When Y3Sc6Tl2PbC3 (P-3m1) is calculated with r²SCAN, the electron–phonon coupling constant times mean square phonon energy is 141 meV² and the logarithmic average phonon frequency ω_log in r2SCAN is 25.6 meV.